According to LDA, PaPd6Bi (P4/mmm) has a volume of the conventional unit cell (8 atoms) of 133.0 Å³ and a volume per atom of 16.62 Å³.